Computed values

| formula | symmetry | case | theory | remark | result |
|---|---|---|---|---|---|
| scheelite-type SrMoO4 | I41/a | interstitial O, in the growth that favours it most | r2SCAN with HSE06 band edges | further charges may be stable | formation energy with Fermi level in mid gap 2.55 eV |
| ScMg₃Ag | Pnma | - | r2SCAN | - | volume 21.4 Å³/atom |
| MoSeTe | Pm | - | optB88-vdW | - | energy of formation -0.42 eV/atom |
| Y₂Zn₂Ga | Cmmm | - | r2SCAN | - | electrons per atom (filled shells, Ga 4p) 2.6; band centre from the Fermi level (filled shells, Ga 4p) -1.94 eV |
| TiRhPdGa | F4̄3m | - | r2SCAN | - | volume 14.5 Å³/atom |
| ZrV₂WN₂ | I4̄m2 | - | HSE06 | doubtful: it includes the strain energy of another functional's geometry | energy relative to the P4mm order -97.28 meV/atom |
| Pd₃Au | I4/mmm | at 4 gigapascals | PBEsol | - | lowest optical phonon at the zone centre (negative if imaginary) 134.5 cm⁻¹ |
| Al₅₀N₅₀ glass | - | Co interstitial defect, average over sites | HSE06 | this method missed its lab check in oxides; a learned potential made the glass; only 1 of 6 sites gave a value | vertical level above valence band (charge +2 to +3) -1.23 eV; vertical level below conduction band (charge +2 to +3) 4.84 eV; vertical level above valence band (charge +1 to 0) 3.55 eV; vertical level below conduction band (charge +1 to 0) 0.18 eV |
| MoRh₆Pt | P4/mmm | - | r2SCAN | - | width of hyperbolic range 0.00 eV; mean interband ε2 from 800 to 2500 nm 85 |
| Y₃IrO₆ | R3̄ | - | r2SCAN | - | electron density of states mass 11 m_e; effective density of conduction states at 300 K 9.1e+20 per cm³; distance to the next conduction band 0.00 eV; hole mass 8.5 m_e; hole density of states mass 12 m_e; effective density of valence states at 300 K 1.1e+21 per cm³ |
| Ca₃AgO₄ | Cmmm | - | r2SCAN | - | distance to the next valence band of its spin 0.15 eV |
| Y₇Pd₃ | P6₃mc | - | r2SCAN | - | field gradient Vzz (Pd) 12.5 ×10²¹ V/m²; field gradient's asymmetry (Pd) 0.11; quadrupole coupling size (Pd) 199 MHz; highest NQR line (Pd) 59.6 MHz |
| Al₂GeTe₄ | I4̄ | free carriers (electrons) | r2SCAN with spin–orbit coupling | The undoped crystal's own electrons and holes change the coefficient by 10 μV/K or more up to 10¹⁸ per cm³ at 600 K and up to 10¹⁹ at 900 K, and the second set's often at heavier doping and lower temperature too. Those values hang on the gap, and on giving electrons and holes the same relaxation time. r2SCAN usually makes a gap too narrow. HSE06 gives these bands a gap of 0.88 eV | highest power factor over relaxation time (with a coefficient of at least 100 microvolt per K, 300 K) 6.0 ×10¹⁰ W/(m K² s); highest power factor over relaxation time (with a coefficient of at least 100 microvolt per K, 600 K) 20 ×10¹⁰ W/(m K² s) |
| Li₂InGaTe₄ | I4̄ | - | HSE06 | - | calculated least direct gap 2.47 eV; calculated band gap with spin-orbit coupling 2.18 eV; calculated least direct gap with spin-orbit coupling 2.18 eV |
| Ni₂InTe₃ | P3̄m1 | - | r2SCAN+rVV10 | - | shear modulus 26.8 GPa; Young's modulus 68.7 GPa; Poisson ratio 0.28; density 7.59 g/cm³; hydrostatic bulk modulus 50.4 GPa; universal anisotropy index 1.5 |
| LaAg₄₀Sb₇S₃₂ | Cm | - | r2SCANh | - | energy of formation -0.27 eV/atom |